Calculated properties

RhI2Br (C2/m) was studied in r2SCAN+rVV10, where its field gradient Vzz (Rh) equals 1.63 ×10²¹ V/m², its field gradient's asymmetry (Rh) equals 0.57, its field gradient Vzz (I) equals -66.3 ×10²¹ V/m², its field gradient's asymmetry (I) equals 0.25, its quadrupole coupling size (I) equals 1102 MHz and its highest NQR line (I) equals 327 MHz.

Within SevenNet-0 (machine-learned potential), U2SbAsSe2 (P2_1/m) (2 + 2 superlattice) is found to have a bulk modulus of 72 GPa.

Within HSE06+D3, chalcopyrite Ga2SbAs is found to have a calculated least direct gap of 1.28 eV, a density of 5.65 g/cm³ and an energy above competing phases of 17 meV/atom. In experiments on GaAs0.5Sb0.5 (alloy, F-43m), the band gap is 0.81 eV.

Within HSE06+BSE, Mg3CrO6 (R3) is found to have a binding energy of the lowest direct exciton of 0.609 eV, an energy of the lowest bright exciton of 1.718 eV and an onset of strong absorption (10 per μm) of 1.587 eV.

The neutral point defect V_La in LaTi2Al20 (Fd-3m) (La-rich) was studied in r2SCAN, where its unrelaxed formation energy equals 3.53 eV and its change of net moment equals 0.0 μB.

Within r2SCAN, Mg4Pd3As (R-3m) is found to have a states at the Fermi level per eV per atom of its element (Pd 4d) of 0.18, a states at the Fermi level per eV per atom of its element (As 4s) of 0.036 and a states at the Fermi level per eV per atom of its element (As 4p) of 0.41.

TiIrGa2 (Cmcm) was studied in r2SCAN, where its electrons per atom (filled shells, Ga 4p) equals 2.3 and its band centre from the Fermi level (filled shells, Ga 4p) equals -3.75 eV.

Sc3In3BN7 (R3m) was studied in MGGAC (remark: doubtful), where its hole mass (harmonic mean over directions) equals 1.625 m_e.